Calculated properties

compound, symmetry, case, theory, remark, surface energy per unit area [J m⁻²], measured
NbTiC, "R3m, #160", "(11-20) face, 7.7 Å thick", SevenNet-l3i5 (machine-learned potential), -, 2.49, -
Hf5ScN5, "C2/m, #12", (201) face, r2SCAN meta-GGA, -, 2.11, -
2H-SiC, -, (10-10) face, r²SCAN+rVV10, -, 2.83, "SiC (hexagonal, P63mc): mean surface energy = 3 J/m²"
TiHfYLa2LiO9, "P-1, #2", (02-1) face, r2SCAN meta-GGA, -, 1.25, -
Y2RhAl4Ge2, I4/mmm, "(100) surface, 8.3 Å film", DFT (PBEsol), -, 1.45, -
GaCuHf, "P6_3/mmc, #194", (20-23) face, r2SCAN meta-GGA, -, 1.89, -
Pt2SrGe, "P6_3/mmc, #194", "(10-10) face, 11.3 Å thick", MACE-MPA-0 (machine-learned potential), doubtful: the cell's symmetry or starting geometry may have kept it from a lower structure, 1.22, -
AcMg3Sb3, R-3, (10-11) surface, r²SCAN+rVV10, -, 0.65, -
La3PdCu3, Cmcm, (010) surface, r2SCAN meta-GGA, -, 0.96, -
InLaO3, "P6_3/mmc, #194", "(10-10) face, outermost layer InO2, subsurface La2O2", r2SCAN meta-GGA, -, 0.80, -
IrIn2, Fm-3m, "(110) surface, 6.7 Å film", PET-OMat-S (machine-learned potential), -, 0.93, -
Cd3Hg2S3Se2, C2, "(100) surface, 18.8 Å film", DFT-LDA, doubtful: it includes the strain energy of another functional's geometry, 0.72, -
YBaS2, "R-3m, #166", (0001) face, DFT (PBEsol), -, 0.91, -
Sc10Ge6C, "P-31m, #162", "(10-10) face, outermost layer 2 Ge, subsurface 2 Sc", r2SCAN meta-GGA, -, 1.51, -
Ta4Sr3O12, "Im-3, #204", (301) face, r²SCAN+rVV10, -, 1.46, -
BaLa2In2O7, P42/mnm, (111) surface, r2SCAN meta-GGA, -, 1.06, -
Fe3Mn, "Pm-3m, #221", (110) face, r2SCAN meta-GGA, -, 2.45, -
PdFe2, "Immm, #71", (110) face, r2SCAN meta-GGA, -, 1.90, -
Sr2CrTaO6, Fm-3m, "(111) surface, ending in half a plane of Cr over SrO3", r²SCAN+U, -, 1.86, -
Ta3Zr8SbO26, "P1, #1", (411) face, r2SCAN meta-GGA, -, 1.31, -
CaBa4Te5, "R-3m, #166", "(11-20) face, 7.2 Å thick", r2SCAN meta-GGA, -, 0.60, -
ThPb5K3F17, "P1, #1", (011) face, r2SCAN meta-GGA, -, 0.27, -
AlMg4, "C2/m, #12", (60-1) face, r²SCAN+rVV10, -, 0.81, -
Fe5Al3B2, P4/mbm, (110) surface, r2SCAN meta-GGA, -, 2.00, -